Calculated properties

We ran r²SCAN on SrLaMg<sub>10</sub> (space group Pmmm) and found that its reflection dip wavelength λ<sub>dip</sub> is 580 nm and its reflectance at the dip is 67 %.
We ran r²SCAN on ScZr<sub>4</sub>S<sub>8</sub> (space group R-3m) and found that its reflection dip wavelength λ<sub>dip</sub> is 650 nm and its reflectance at the dip is 16 %.
We ran r²SCAN on Sr<sub>2</sub>Mg<sub>3</sub>AgSn<sub>4</sub> (space group P-4m2) and found that its reflection dip wavelength λ<sub>dip</sub> is 610 nm and its reflectance at the dip is 41 %.
When BaAu<sub>3</sub>Sn (space group I4mm) is calculated with r²SCAN, the reflection dip wavelength λ<sub>dip</sub> is 470 nm and the reflectance at the dip is 49 %.